Simulation summary

Task: estimate the r2SCAN result for OsPS [P21/c].
Answer: Os-projected mean phonon frequency 178 1/cm, P-projected mean phonon frequency 365 1/cm and S-projected mean phonon frequency 375 1/cm

Q: What does r2SCAN give for orthorhombic HfNb₂Mo₂ [#63]?
A: The absorption cross section per unit volume of a small sphere in water from 400 to 700 nm is 12 μm²/μm³ and the absorption cross section per unit volume of a small sphere in water from 700 to 1350 nm is 4.4 μm²/μm³.

Q: What does r2SCAN give for tetragonal InCrSeF₂ [#123]?
A: The average spin moment per Cr atom including induced moments is 3.76 Bohr magnetons.

Q: What does r2SCAN give for hexagonal CaBeGe [#187]?
A: The bulk elastic modulus is 63 GPa.

Task: estimate the r2SCAN with HSE06 band edges result for Bi on Ba's site in BaBi2B4O10 [P21/c] (remark: further charges may be stable).
Answer: E_ZPL (hole capture, initial charge 0) 2.83 eV, reorganisation energy λ for hole capture by a centre of charge 0 1.33 eV, average phonon energy ⟨ħω⟩ for hole trapping at a defect of charge 0 53 meV, classical activation barrier to radiationless hole capture at a centre of charge 0 0.43 eV, free-to-bound emission peak (radiative hole capture, initial q = 0) 1.51 eV and 300 K emission peak width (FWHM) for capture of a VBM hole by the 0 charge state 0.71 eV

Q: What does r2SCAN give for a (110) slab of tetragonal VCo₄Al₅ [#123] (5.9 Å slab) (remark: doubtful)?
A: The magnetic moment per atom is 0.32 μB per atom.

Q: What does r2SCAN+rVV10 give for triclinic C₁₅H₁₃Cl₂N₃O₅Pt [#2]?
A: The number of electrons in occupied 2p states per N atom is 3.3, the occupied N 2p band centre relative to the VBM is -6.55 eV, the number of electrons in occupied 1s states per H atom is 0.6, the occupied H 1s band centre relative to the VBM is -6.90 eV, the number of electrons in occupied 5d states per Pt atom is 8.4 and the occupied Pt 5d band centre relative to the VBM is -2.96 eV.

Q: What does r2SCAN give for SrZn2GaAl [I4mm]?
A: The bulk elastic modulus is 59 GPa.

Task: estimate the r2SCAN+rVV10 result for a (001) slab of monoclinic Zn₅In₂Te₈ [#3].
Answer: surface IP 5.16 eV

Q: What does r2SCAN give for tetragonal TaCu₂Zn₃ [#123]?
A: The ħω_p (intraband, unscreened) is 6.27 eV, the lowest principal unscreened plasma frequency is 5.05 eV, the energy of the lowest-lying plasmon is 15.95 eV, the plasmonic quality factor −ε_1/ε_2 at 633 nm is 0.23, the absorptance averaged over the solar spectrum in the opaque limit is 36 % and the T_vis of a 10 nm film is 31 %.

Task: estimate the PET-OMat-S (machine-learned potential) result for tetragonal Zn₂AgGa [#123].
Answer: minimum optical phonon frequency ω_min at the Γ point (imaginary modes negative) 45.00 1/cm

Q: What does PBEsol give for spinel CdAl2O4 [Fd-3m]?
A: The direction-averaged optical dielectric constant is 3.750, the mean long-wavelength refractive index is 1.936 and the birefringence n_∥ − n_⊥ relative to the optic axis is 0.000.